Within PET-MAD-S 1.6 (machine-learned potential), Hf₂GeSiO₈ [Cmm2] is found to have a cell volume (24 atoms) of 250.9 Å³.
chalcopyrite CdSnP₂ was studied in PBEsol, where its volume of the conventional unit cell equals 399.1 Å³ and its number of atoms in the cell equals 16.
Pt [Fm3̄m] was studied in PBEsol, where its cell volume equals 60.05 Å³ and its number of atoms in the cell equals 4.
Within PBEsol, Ba₂FeAg [R3m] is found to have a unit cell volume (hexagonal axes) of 435.7 Å³ and a number of atoms in the cell of 12.